Crystal; Space group; Functional; ħω_max [meV]
GaTi3C2; P63/mmc; DFT-r2SCAN; 88
Ni2BaP4; Immm; DFT-r2SCAN; 57
yttrium nickel borocarbide; I4/mmm; DFT-r2SCAN; 160
half-Heusler MgPtSb; F-43m; PBEsol + SOC; 32
Heusler SnCuRh2; Fm-3m; PBEsol + SOC; 30
Sc3S4; C2/m; DFT-r2SCAN; 44
GaV3C; Cmcm; DFT-r2SCAN; 86